compound, symmetry, system, method, result
vimsite (CaB2O6H4), -, p-type conduction, r2SCAN + spin-orbit coupling, thermoelectric power (TEP) at 900 K with doping of 1e+18 per cubic centimetre 833 μV K⁻¹; thermoelectric power (TEP) at 900 K with doping of 1e+19 per cubic centimetre 634 μV K⁻¹; thermoelectric power (TEP) at 900 K with doping of 1e+20 per cubic centimetre 436 μV K⁻¹; thermoelectric power (TEP) at 900 K with doping of 1e+21 per cubic centimetre 238 μV K⁻¹
Cr3GaMg2S8, #166, -, r2SCAN, G 36.3 GPa; elastic modulus (E) 95.5 GPa; Poisson's ratio 0.32; mass per unit volume 3.31 g/cm^3; hydrostatic bulk modulus 86.5 GPa; universal anisotropy index (5G_V/G_R + K_V/K_R − 6) 0.87